{"formula": "Nb₄SiC₂Sb", "sg": "P-6m2", "xc": "PBEsol+DMFT", "electronic heat capacity coefficient [mJ/(mol K²)]": 12.248}
{"formula": "SnNi₂Sb(100)", "sg": "Pbcm", "case": "7.9 Å film", "xc": "PBEsol+DMFT", "electronic heat capacity coefficient [mJ/(mol K²)]": 9.796}
{"formula": "beta-nickel diarsenide (NiAs2)", "xc": "PBEsol+DMFT", "electronic heat capacity coefficient [mJ/(mol K²)]": 3.426}
{"formula": "Cu₂RhTa", "sg": "I-4m2", "xc": "PBEsol+DMFT", "electronic heat capacity coefficient [mJ/(mol K²)]": 5.852}
{"formula": "W₃Ti₂C₂N₃", "sg": "P3m1", "xc": "PBEsol+DMFT", "electronic heat capacity coefficient [mJ/(mol K²)]": 15.09}
{"formula": "NiCu3", "sg": "P-6m2", "case": "(11-20) surface, 3.7 Å film", "xc": "PBEsol+DMFT", "electronic heat capacity coefficient [mJ/(mol K²)]": 35.784}
{"formula": "Ti₂MgO₄ spinel", "sg": "Fd-3m", "case": "-2.4% uniaxial strain along [111]", "xc": "PBEsol+DMFT", "electronic heat capacity coefficient [mJ/(mol K²)]": 23.681}
{"formula": "ZnRh₃Ca₂", "sg": "R-3m", "xc": "PBEsol+DMFT", "electronic heat capacity coefficient [mJ/(mol K²)]": 9.402}
{"formula": "Ni₄PdLa", "sg": "Cmmm", "xc": "PBEsol+DMFT", "electronic heat capacity coefficient [mJ/(mol K²)]": 44.226}
{"formula": "CoGd₆Te₂", "sg": "P-62m", "xc": "PBEsol+DMFT", "electronic heat capacity coefficient [mJ/(mol K²)]": 18.234}
{"formula": "WCo", "sg": "Pm-3m", "xc": "PBEsol+DMFT", "remark": "not the ground state", "electronic heat capacity coefficient [mJ/(mol K²)]": 17.430}
{"formula": "Ga₂V₅ZrN₂", "sg": "Amm2", "xc": "PBEsol+DMFT", "electronic heat capacity coefficient [mJ/(mol K²)]": 26.30}
{"formula": "MoTa₂CO₂", "sg": "Pm", "case": "on the lattice of Ta2MoCN2", "xc": "PBEsol+DMFT", "electronic heat capacity coefficient [mJ/(mol K²)]": 14.076}
{"formula": "Ni₅Lu", "sg": "P6/mmm", "case": "+2% uniaxial strain along [0001]", "xc": "PBEsol+DMFT", "electronic heat capacity coefficient [mJ/(mol K²)]": 40.878}
{"formula": "VTiSi", "sg": "P4/nmm", "xc": "PBEsol+DMFT", "electronic heat capacity coefficient [mJ/(mol K²)]": 5.211}
{"formula": "Co₄HfSc₃", "sg": "Pmmm", "case": "-0.75% biaxial strain in the (001) plane", "xc": "PBEsol+DMFT", "electronic heat capacity coefficient [mJ/(mol K²)]": 23.440}
{"formula": "γ′-Co₃Ti", "case": "-2.4% biaxial strain in the (111) plane", "xc": "PBEsol+DMFT", "electronic heat capacity coefficient [mJ/(mol K²)]": 22.672}
{"formula": "Ti₃As", "sg": "Pm-3n", "xc": "PBEsol+DMFT", "electronic heat capacity coefficient [mJ/(mol K²)]": 19.600}
{"formula": "CuRh₈", "sg": "I4/mmm", "xc": "PBEsol+DMFT", "electronic heat capacity coefficient [mJ/(mol K²)]": 45.432}
{"formula": "IrFe₄Ti", "sg": "F-43m", "case": "+2.4% uniaxial strain along [001]", "xc": "PBEsol+DMFT", "electronic heat capacity coefficient [mJ/(mol K²)]": 116.70}
{"formula": "MgPdPtZr", "sg": "F-43m", "xc": "PBEsol+DMFT", "electronic heat capacity coefficient [mJ/(mol K²)]": 6.044}
{"formula": "ZrTi2W", "sg": "P4/mmm", "xc": "PBEsol+DMFT", "electronic heat capacity coefficient [mJ/(mol K²)]": 18.400}
{"formula": "SrTiIr", "sg": "P4/nmm", "case": "(100) surface, 4.3 Å film", "xc": "PBEsol+DMFT", "electronic heat capacity coefficient [mJ/(mol K²)]": 8.028}
{"formula": "Ir2Co", "sg": "C2/m", "case": "(001) surface, 12.0 Å film", "xc": "PBEsol+DMFT", "electronic heat capacity coefficient [mJ/(mol K²)]": 20.754}
{"formula": "VS₃", "sg": "Cmcm", "case": "on the lattice of NbS3", "xc": "PBEsol+DMFT", "electronic heat capacity coefficient [mJ/(mol K²)]": 16.408}
{"formula": "MnScH₅", "sg": "C2/c", "xc": "PBEsol+DMFT", "electronic heat capacity coefficient [mJ/(mol K²)]": 8.043}
{"formula": "RuCoYGe₂(100)", "sg": "I-4m2", "case": "8.1 Å film", "xc": "PBEsol+DMFT", "electronic heat capacity coefficient [mJ/(mol K²)]": 11.205}
{"formula": "D1a Cu₄Ti", "case": "+1.5% biaxial strain in the (001) plane", "xc": "PBEsol+DMFT", "electronic heat capacity coefficient [mJ/(mol K²)]": 7.025}
{"formula": "Re₃FeTiSc", "sg": "R3m", "xc": "PBEsol+DMFT", "electronic heat capacity coefficient [mJ/(mol K²)]": 33.828}
{"formula": "NbCd3", "sg": "Pm-3m", "xc": "PBEsol+DMFT", "electronic heat capacity coefficient [mJ/(mol K²)]": 4.900}
{"formula": "Co3RuAg6Cu6", "sg": "Pm", "case": "-0.5% uniaxial strain along [100]", "xc": "PBEsol+DMFT", "electronic heat capacity coefficient [mJ/(mol K²)]": 139.92}
{"formula": "Ni₂PdCoN", "sg": "P4/mmm", "xc": "PBEsol+DMFT", "electronic heat capacity coefficient [mJ/(mol K²)]": 90.90}